DFT results

[r2SCAN+rVV10] K-ended KMgF3(001) covered by Ag(111) (remark: this method failed a lab check: a work of adhesion's change between two substrates): work of separation = 0.310 J/m², work of adhesion (at most twice the metal's surface energy) = 0.314 J/m², contact angle = 138 degrees
[r2SCAN+rVV10] bcc Nb(110) deposited on tetragonal Zr2Ni(211): work of separation = 4.03 J/m², shortest distance across = 2.53 Å, contact potential = 0.78 eV
[r2SCAN+rVV10] baddeleyite-structured ZrO2(111) covered by W(110) (remark: this method failed a lab check: a work of adhesion's change between two substrates): work of separation = 1.80 J/m², work of adhesion (at most twice the metal's surface energy) = 1.80 J/m², contact angle = 123 degrees
[r2SCAN+rVV10] zinc-blende ZnTe(111)A deposited on trigonal SrMg2As2(0001), lattice match 4: work of separation = 0.945 J/m², shortest distance across = 2.60 Å, interface dipole = 0.715 eV
[r2SCAN+rVV10] I41/amd Mo2N(001) on P63/mmc BN(0001) (remark: this method failed a lab check: work of separation): work of separation = 0.71 J/m²
[r2SCAN+rVV10] P6/mmm TaB2(0001) on Pc Ag2ZnSiS4(010), fit 2 (remark: this method failed a lab check: work of separation): work of separation = 2.34 J/m²
[r2SCAN+rVV10] L12 ScRh3(110) deposited on orthorhombic AlGaN2(100) [wurtzite (11-20)] (remark: this method failed a lab check: work of separation): work of separation = 2.52 J/m²
[r2SCAN+rVV10] orthorhombic RuSb2(110) deposited on tetragonal TeO2(101): work of separation = 0.61 J/m², shortest distance across = 2.14 Å, interface dipole = -0.11 eV